DFT-PBEsol gives TiCrN₂ in P4/mmm, tetragonal a volume of the conventional unit cell of 35.72 Å³ and a number of atoms in the cell of 4.

DFT-r2SCAN gives manganese sulphate in Imma, orthorhombic a unit cell volume of 989.3 Å³, a number of atoms in the cell of 72 and a volume per atom of 13.74 Å³.

DFT-r2SCAN gives Yb₅Ir₃ in P4/ncc, tetragonal a unit cell volume of 720.6 Å³ and a number of atoms in the cell of 32.

EAM (force field) gives CuPdAu₇ in P3̄1m, trigonal a unit cell volume (18 atoms) of 291.8 Å³.

PET-OMAD-S (machine-learned potential) predicts that SrSc₂Se₄ in Fd3̄m, cubic has a volume of the conventional unit cell (Z = 8) of 1571 Å³ and a volume per atom of 28.05 Å³.

MACE-MPA-0 (machine-learned potential) predicts that MgCdHgTe3 in Cm has a unit cell volume of 434.1 Å³, a number of atoms in the cell of 12 and a volume per atom of 36.18 Å³.

DFT-PBE predicts that tantalum diarsenide in C2/m, monoclinic has a volume of the unit cell of 219.7 Å³ and a number of atoms in the cell of 12.

DFT-r2SCAN gives ordered LuAs₀.₂₅P₀.₇₅ in R3̄m, rhombohedral a unit-cell volume (hexagonal axes) of 515.3 Å³ and a number of atoms in the cell of 24.

DFT-r2SCAN gives Tm₆AgTe₂ in P6̄2m, hexagonal a volume of the unit cell (9 atoms) of 235.3 Å³.

DFT (LDA) predicts that dicesium pentasulfide in C2/m, monoclinic has a unit cell volume (Z = 2) of 379.8 Å³ and a volume per atom of 27.13 Å³.

PET-OMat-S (machine-learned potential) gives MnFe3Ni12 in P4/mmm a unit cell volume (Z = 1) of 177.3 Å³ and a volume per atom of 11.08 Å³.

DFT-PBEsol predicts that MgLaZn₂Ga in I4̄m2, tetragonal has a unit cell volume (10 atoms) of 203.0 Å³ and a volume per atom of 20.30 Å³.

PET-OMAD-S (machine-learned potential) gives GaAl2BSb4 in Amm2 a volume of the unit cell of 414.3 Å³ and a number of atoms in the cell of 16.

DFT-r2SCAN predicts that CoCuAl3 in C2/m has a unit cell volume (20 atoms) of 278.4 Å³.

ωB97X predicts that BaCaPI in R3m, rhombohedral has a unit cell volume (hexagonal axes) of 428.1 Å³, a number of formula units Z of 3 and a volume per atom of 35.67 Å³.

DFT-r2SCAN predicts that La2Hf2Ta2N5 in R-3m has a unit cell volume (hexagonal axes, 33 atoms) of 468.6 Å³ and a volume per atom of 14.20 Å³.